Calculated properties

[RPBE] shandite-type Sn2Co3S2: heat of formation = -0.3 eV/atom